With PET-MAD-S 1.6 (machine-learned potential), we obtain for HfTa2SiGe (Pmc21) a unit cell volume (Z = 2) of 166.7 Å³ and a volume per atom of 16.67 Å³.

Calculations on CdCl3 (C2) with PBEsol yield a unit cell volume (Z = 4) of 472.3 Å³.

With PET-OMat-S (machine-learned potential), we obtain for CrMoB8 (C2/m) a unit cell volume (Z = 2) of 160.4 Å³ and a volume per atom of 8.020 Å³.

Calculations on Mg3ZnHf4Co6 (Pm) with HSE06 yield a unit cell volume of 217.9 Å³ and a number of atoms in the cell of 14.

With HSE06, we obtain for LaCo4Al3 (R-3m) a unit cell volume (hexagonal axes) of 339.8 Å³ and a number of atoms in the cell of 24.

With vdW-DF3-opt1, we obtain for ScPt2Zn (I4/mmm) a unit cell volume of 123.5 Å³ and a number of atoms in the cell of 8.

Calculations on Rb2ZrV2O8 (P-3) with r2SCAN yield a unit cell volume of 248.3 Å³ and a number of atoms in the cell of 13.

With HISS, we obtain for Ca2ZnAl6 (C2/m) a unit cell volume of 363.2 Å³, a number of atoms in the cell of 18 and a volume per atom of 20.18 Å³.

With r2SCAN, we obtain for NaLi2YP2 (P-3m1) a unit cell volume of 104.8 Å³ and a number of atoms in the cell of 6.

Calculations on Ti19N20 (P-1) with r2SCAN yield a unit cell volume of 376.0 Å³ and a number of formula units Z of 1.

With PBE, we obtain for In2PSb (R3m) a unit cell volume (hexagonal axes, 12 atoms) of 375.7 Å³.

With PBEsol, we obtain for Cs2O8IBr (I-4m2) a unit cell volume of 503.6 Å³, a number of atoms in the cell of 24 and a volume per atom of 20.98 Å³.

Calculations on GaAl4As4Sb (I-4m2) with LAK yield a unit cell volume (20 atoms) of 499.6 Å³.

Calculations on K2NiO3 (Cmcm) with r²SCAN+U yield a unit cell volume of 423.6 Å³, a number of formula units Z of 4 and a volume per atom of 17.65 Å³.

Calculations on ZrTiAs (I4/mmm) with PET-MAD-S 1.6 (machine-learned potential) yield a unit cell volume of 213.8 Å³ and a number of atoms in the cell of 12.

With r²SCAN+rVV10, we obtain for MgGa2S4 (magnesium thiogallate) (Pnma) a unit cell volume of 544.3 Å³ and a number of atoms in the cell of 28.

Calculations on PbTi3O7 (P2_1/m) with r2SCAN yield a unit cell volume of 267.7 Å³, a number of formula units Z of 2 and a volume per atom of 12.17 Å³.

With r2SCAN, we obtain for Cs4I3Cl (P4/mmm) a unit cell volume of 364.4 Å³ and a number of atoms in the cell of 8.

Calculations on Na6H2TeS (Fm-3m) with r²SCAN+rVV10 yield a unit cell volume of 750.4 Å³ and a number of formula units Z of 4.

With PBEsol, we obtain for SnIn2Se4 (I-4m2) a unit cell volume (14 atoms) of 358.7 Å³.

With PBE, we obtain for In4GaAs2Bi3 (I-4m2) a unit cell volume of 686.5 Å³ and a number of atoms in the cell of 20.

Calculations on Ag3CuSe2 (R-3m) with PBEsol yield a unit cell volume (hexagonal axes, 18 atoms) of 485.8 Å³ and a volume per atom of 26.99 Å³.

With r2SCAN, we obtain for Rb3Ba4AgHf4Nb4O24 (P-43m) a unit cell volume of 552.4 Å³ and a number of atoms in the cell of 40.

With r2SCAN, we obtain for Ca2PaSi6 (P-3m1) a unit cell volume of 195.3 Å³, a number of atoms in the cell of 9 and a volume per atom of 21.70 Å³.

With PBE, we obtain for cubic gallium nitride a unit cell volume of 94.15 Å³ and a number of atoms in the cell of 8.

With r2SCAN, we obtain for CuZn15 (P-6m2) a unit cell volume of 220.5 Å³, a number of formula units Z of 1 and a volume per atom of 13.78 Å³.

With PBEsol, we obtain for Ir2Bi2SeS (P21) a unit cell volume of 240.4 Å³ and a number of formula units Z of 2.

With r2SCAN, we obtain for Ho5Tl3 (Pnma) a unit cell volume (Z = 4) of 904.6 Å³.

With r2SCAN, we obtain for Y2TiPt4Ga3 (P-4m2) a unit cell volume (10 atoms) of 183.9 Å³.

Calculations on CdHgTeSe (Pm) with Stillinger-Weber (force field) yield a unit cell volume of 246.1 Å³, a number of formula units Z of 2 and a volume per atom of 30.77 Å³.

Calculations on Na4TaNb3N8 (R-3m) with r2SCAN yield a unit cell volume (hexagonal axes, 48 atoms) of 571.2 Å³.

Calculations on Ta4FeCo (I422) with SevenNet-0 (machine-learned potential) yield a unit cell volume of 187.0 Å³ and a number of atoms in the cell of 12.